{"compound": "barium scandium cobalt oxide BaScCo2O5", "space_group": "P4/nmm", "method": "PBE+U", "cell volume V [Å³]": 219.6, "number of formula units Z": 2, "volume per atom [Å³]": 12.20}
{"compound": "ordered CsLiTe0.75Se0.25", "space_group": "I4mm", "method": "DFT (r2SCAN)", "cell volume V (24 atoms) [Å³]": 817.1}
{"compound": "V2Ir3Zn", "space_group": "P4/mmm", "method": "DFT (r2SCAN)", "cell volume V (Z = 1) [Å³]": 82.10}
{"compound": "HgGa4As4Te", "space_group": "R3m", "method": "hybrid DFT (HSE06)", "cell volume V (hexagonal axes) [Å³]": 750.5, "number of formula units Z": 3}
{"compound": "SrPt9Sb2P3", "space_group": "P63/mmc", "method": "DFT (r2SCAN)", "cell volume V (Z = 2) [Å³]": 566.1}
{"compound": "TaTiGeSi3", "space_group": "C2", "method": "DFT (PBEsol)", "cell volume V [Å³]": 173.2, "number of formula units Z": 2, "volume per atom [Å³]": 14.43}
{"compound": "hafnium ruthenium palladium phosphide Hf2RuPdP2", "space_group": "P-4m2", "method": "B1WC", "cell volume V (6 atoms) [Å³]": 102.8}
{"compound": "GeSc2SeTe3", "space_group": "Imm2", "method": "r2SCAN+rVV10", "cell volume V (14 atoms) [Å³]": 384.0, "volume per atom [Å³]": 27.43}